[r²SCAN] Ag2ScAlHf2Se8(010) in P2221: specific surface energy = 0.47 J/m2
[r²SCAN] vanadium monohydride in Cccm: atomic volume = 8.4 Å3/atom
[r²SCAN+rVV10] Ba2MgUSe5 in Cmc21: mean Bader atomic volume of barium = 27.2 Å^3, mean Bader atomic volume of magnesium = 6.7 Å^3, mean Bader atomic volume of uranium = 21.1 Å^3, mean Bader atomic volume of selenium = 36.9 Å^3
[r²SCAN] ScOF in P21/c: Sc–O nearest-neighbor distance = 1.97 Å, Sc–F nearest-neighbor distance = 2.16 Å
[HISS] CsNaPtAs2(100) in Cmcm, 13.6 Å film: surface ionisation energy = 3.49 eV
[r²SCAN + spin-orbit coupling] MgHfWO6 in P42nm, holes: maximum S²σ/τ at room temperature = 6.0 ×10¹⁰ W/(m K² s), maximum S²σ/τ at 600 K = 15 ×10¹⁰ W/(m K² s), maximum S²σ/τ at 900 K = 24 ×10¹⁰ W/(m K² s)
[DFT-LDA] IrNiO4 in I41md, (110) surface, 4.4 Å film: average DOS within approximately ±0.2 eV of the Fermi level = 0.708 states/eV per atom, spin polarization around the Fermi energy = -4.69 %, maximum local spin moment = 0.261 μB
[HSE06 + spin-orbit coupling] strontium hafnate in Imma, holes: Seebeck coefficient (1e+18 cm⁻³ doping, 300 K) = 711 μV/K, Seebeck coefficient (1e+19 cm⁻³ doping, 300 K) = 513 μV/K, Seebeck coefficient (1e+20 cm⁻³ doping, 300 K) = 321 μV/K, Seebeck coefficient (1e+21 cm⁻³ doping, 300 K) = 161 μV/K
[r²SCAN+U] Rb2BiCo3F12 in C2/m: magnetization = 0.082 T
[r²SCAN+rVV10] KLiThTe3 in P21/m: E_above_hull = 15 meV per atom, atomization energy per atom = 4.11 eV/atom, mass density = 5.14 g/cm3, ΔH_f (incl. SOC) = -1.368 eV/atom
[r²SCAN] Sc6AlTe2 in P-62m: B_0 = 72 GPa
[r²SCAN] Zn3Al2Se6 in R3 (remark: signs depend on the cell's orientation): piezoelectric coefficient e11 = 0.05 C/m², piezoelectric coefficient e14 = 0.02 C/m², piezoelectric coefficient e15 = -0.07 C/m², piezoelectric coefficient e22 = 0.00 C/m², piezoelectric coefficient e31 = -0.09 C/m², piezoelectric coefficient e33 = 0.02 C/m²